BiInSe3 (R3m) was studied in r²SCAN+rVV10, where its κ_lat along the a axis at 300 K from the phonon Boltzmann equation in r2SCAN equals 1.22 W/mK, its BTE-calculated b-direction phonon thermal conductivity κph at 300 K in r2SCAN equals 1.22 W/mK, its c-axis phonon thermal conductivity κph at T = 300 K (Boltzmann transport equation, r²SCAN meta-GGA) equals 0.47 W/mK, its κ-weighted median phonon MFP (r2SCAN, BTE, 300 K) equals 12.7 nm, its isotropic average of the lattice thermal conductivity tensor at 300 K without isotopic disorder (phonon Boltzmann equation, r2SCAN meta-GGA) equals 0.98 W/mK and its 4ph scattering rate Γ_4ph normalised by the total rate for heat-carrying modes at 300 K (BTE with r2SCAN force constants) equals 11.3 %.

AgV2O6 (P-1) was studied in r2SCAN (remark: without scattering by spins), where its κ_lat along the a axis at 300 K from the phonon Boltzmann equation in r2SCAN equals 7.23 W/mK, its BTE-calculated b-direction phonon thermal conductivity κph at 300 K in r2SCAN equals 5.51 W/mK, its c-axis phonon thermal conductivity κph at T = 300 K (Boltzmann transport equation, r²SCAN meta-GGA) equals 5.09 W/mK, its isotropic average of the lattice thermal conductivity tensor at 300 K without isotopic disorder (phonon Boltzmann equation, r2SCAN meta-GGA) equals 5.58 W/mK and its max. principal κL (300 K, BTE, r2SCAN) equals 7.36 W/mK.

Within r2SCAN, HgZnSeS (R3m) is found to have a κ_lat along the a axis at 300 K from the phonon Boltzmann equation in r2SCAN of 2.36 W/mK, a BTE-calculated b-direction phonon thermal conductivity κph at 300 K in r2SCAN of 2.36 W/mK, a c-axis phonon thermal conductivity κph at T = 300 K (Boltzmann transport equation, r²SCAN meta-GGA) of 1.21 W/mK, a κ-weighted median phonon MFP (r2SCAN, BTE, 300 K) of 13.6 nm, an isotropic average of the lattice thermal conductivity tensor at 300 K without isotopic disorder (phonon Boltzmann equation, r2SCAN meta-GGA) of 2.00 W/mK and a 4ph scattering rate Γ_4ph normalised by the total rate for heat-carrying modes at 300 K (BTE with r2SCAN force constants) of 33.8 %.

When SiC (P63mc) is measured, the thermal conductivity is 4.9 W/(cm K) (6H, single crystal, in the basal plane, 300 K, n-type, N impurity 1e17 per cm3, longitudinal heat flow) and the thermal conductivity is 273 W/(m K) (6H, single crystal, along c, 300 K, semi-insulating). moissanite-6H (silicon carbide) was studied in r2SCAN, where its κ_lat along the a axis at 300 K from the phonon Boltzmann equation in r2SCAN equals 420.59 W/mK, its BTE-calculated b-direction phonon thermal conductivity κph at 300 K in r2SCAN equals 420.59 W/mK, its c-axis phonon thermal conductivity κph at T = 300 K (Boltzmann transport equation, r²SCAN meta-GGA) equals 267.30 W/mK, its κ-weighted median phonon MFP (r2SCAN, BTE, 300 K) equals 640.1 nm, its isotropic average of the lattice thermal conductivity tensor at 300 K without isotopic disorder (phonon Boltzmann equation, r2SCAN meta-GGA) equals 416.91 W/mK and its 4ph scattering rate Γ_4ph normalised by the total rate for heat-carrying modes at 300 K (BTE with r2SCAN force constants) equals 1.1 %.

Within r2SCAN, ordered AlSb0.125As0.875 (F-43m) is found to have a κ_lat along the a axis at 300 K from the phonon Boltzmann equation in r2SCAN of 56.69 W/mK, a BTE-calculated b-direction phonon thermal conductivity κph at 300 K in r2SCAN of 56.69 W/mK, a c-axis phonon thermal conductivity κph at T = 300 K (Boltzmann transport equation, r²SCAN meta-GGA) of 56.69 W/mK, a κ-weighted median phonon MFP (r2SCAN, BTE, 300 K) of 423.1 nm, an isotropic average of the lattice thermal conductivity tensor at 300 K without isotopic disorder (phonon Boltzmann equation, r2SCAN meta-GGA) of 57.32 W/mK and a 4ph scattering rate Γ_4ph normalised by the total rate for heat-carrying modes at 300 K (BTE with r2SCAN force constants) of 13.2 %.

BiO2 (C2/c) was studied in r²SCAN+rVV10, where its κ_lat along the a axis at 300 K from the phonon Boltzmann equation in r2SCAN equals 5.49 W/mK, its BTE-calculated b-direction phonon thermal conductivity κph at 300 K in r2SCAN equals 4.38 W/mK, its c-axis phonon thermal conductivity κph at T = 300 K (Boltzmann transport equation, r²SCAN meta-GGA) equals 5.75 W/mK, its κ-weighted median phonon MFP (r2SCAN, BTE, 300 K) equals 20.0 nm, its isotropic average of the lattice thermal conductivity tensor at 300 K without isotopic disorder (phonon Boltzmann equation, r2SCAN meta-GGA) equals 4.92 W/mK and its 4ph scattering rate Γ_4ph normalised by the total rate for heat-carrying modes at 300 K (BTE with r2SCAN force constants) equals 8.4 %.

Within r²SCAN+rVV10, Al2GeTe (I-42d) is found to have a κ_lat along the a axis at 300 K from the phonon Boltzmann equation in r2SCAN of 23.39 W/mK, a BTE-calculated b-direction phonon thermal conductivity κph at 300 K in r2SCAN of 23.39 W/mK, a c-axis phonon thermal conductivity κph at T = 300 K (Boltzmann transport equation, r²SCAN meta-GGA) of 21.66 W/mK, a κ-weighted median phonon MFP (r2SCAN, BTE, 300 K) of 358.3 nm, an isotropic average of the lattice thermal conductivity tensor at 300 K without isotopic disorder (phonon Boltzmann equation, r2SCAN meta-GGA) of 24.06 W/mK and a 4ph scattering rate Γ_4ph normalised by the total rate for heat-carrying modes at 300 K (BTE with r2SCAN force constants) of 9.7 %.

Within r2SCAN, Al5Sb3Te3 (Pmm2) is found to have a κ_lat along the a axis at 300 K from the phonon Boltzmann equation in r2SCAN of 13.72 W/mK, a BTE-calculated b-direction phonon thermal conductivity κph at 300 K in r2SCAN of 5.40 W/mK, a c-axis phonon thermal conductivity κph at T = 300 K (Boltzmann transport equation, r²SCAN meta-GGA) of 7.32 W/mK, a κ-weighted median phonon MFP (r2SCAN, BTE, 300 K) of 59.4 nm, an isotropic average of the lattice thermal conductivity tensor at 300 K without isotopic disorder (phonon Boltzmann equation, r2SCAN meta-GGA) of 9.25 W/mK and a 4ph scattering rate Γ_4ph normalised by the total rate for heat-carrying modes at 300 K (BTE with r2SCAN force constants) of 17.0 %.